We ran rigid-ion Morse (force field) on tetragonal ordered Mg0.25Zn0.75O in P-4m2 and found that its unit cell volume is 94.15 Å³ and its number of atoms in the cell is 8.
We ran r2SCAN on rhombohedral titanium tungsten carbide TiWC2 in R3m and found that its cell volume (hexagonal axes) is 365.4 Å³, its number of formula units Z is 9 and its volume per atom is 10.15 Å³.
When TlFe2Se2 in Cmcm is calculated with r2SCAN, the unit-cell volume is 436.2 Å³ and the number of formula units Z is 4.
When tetragonal calcium tin sulfide CaSnS2 in P4/mmm is calculated with PBEsol, the unit cell volume is 92.52 Å³, the number of atoms in the cell is 4 and the volume per atom is 23.13 Å³.
We ran r2SCAN on trigonal Ag3C2NaO6 in P-3m1 and found that its cell volume V (12 atoms) is 153.8 Å³.
We ran SevenNet-0 (machine-learned potential) on tetragonal intermetallic NiPtCu6 in P4/nmm and found that its unit cell volume (16 atoms) is 195.1 Å³.
When AgAuO in Cmme is calculated with PET-OMAD-S (machine-learned potential), the unit-cell volume is 204.9 Å³ and the number of atoms in the cell is 12.
When cubic intermetallic Ru3IrGa4 in Im-3m is calculated with PET-OMAD-S (machine-learned potential), the conventional cell volume (Z = 2) is 214.6 Å³ and the volume per atom is 13.41 Å³.
When trigonal titanium molybdenum tantalum carbide TiMoTaC3 in P3m1 is calculated with r2SCAN, the unit cell volume is 63.40 Å³ and the number of atoms in the cell is 6.
When alpha-germanium monosulfide is calculated with r2SCAN, the volume of the conventional unit cell (8 atoms) is 175.5 Å³.
When rhombohedral Li2O6SeSi in R3 is calculated with mBEEF, the unit cell volume (hexagonal axes, 30 atoms) is 272.0 Å³.
When rhombohedral lead cadmium telluride Pb3Cd2Te5 in R-3m is calculated with r2SCAN, the cell volume V (hexagonal axes) is 961.7 Å³, the number of atoms in the cell is 30 and the volume per atom is 32.06 Å³.